DFT results

Within hybrid DFT (HSE06), Fe2CoNiPd4P4 (space group I-42m) (+6.75% shear strain between [100] and [001]) is found to have a calculated band-gap energy of 0.00 eV.
Within hybrid DFT (HSE06), orthorhombic O1 Se2 Si1 Sr1 (space group P212121, orthorhombic) (in the SrGeOSe2 lattice) is found to have a calculated band-gap energy of 4.28 eV.
Within hybrid DFT (HSE06), trigonal Ba(SH)2 (barium sulfhydrate) (space group P-3m1, trigonal) is found to have a calculated band-gap energy of 4.23 eV.
tetragonal Co1 Li2 O2 S2 Sr2 (space group I4/mmm, tetragonal) was studied in hybrid DFT (HSE06), where its calculated band-gap energy equals 0.00 eV.
Within DFT-PBEsol, triclinic Co1 Mn2 Nb1 O6 (space group P1, triclinic) is found to have a calculated band-gap energy of 0.00 eV.
monoclinic HgCN2 (mercuric cyanamide) (space group P21/c, monoclinic) (+3% (010) biaxial strain, out-of-plane dimension fixed) was studied in rev-vdW-DF2, where its calculated band-gap energy equals 1.88 eV.
The (10-10) surface of trigonal Ir2 Mg6 Rh1 (space group P-3m1, trigonal) (film thickness 7.8 Å) was studied in hybrid DFT (HSE06), where its calculated band-gap energy equals 0.00 eV.
Ti3Bi2Sb (space group Cmcm) (on the lattice of Hf3Bi2Sb) was studied in hybrid DFT (HSE06), where its calculated band-gap energy equals 0.00 eV.